Q: What does GGA-PBEsol give for KBiHf2O6 in #38?
A: The unit cell volume (Z = 2) is 282.2 Å³ and the volume per atom is 14.11 Å³.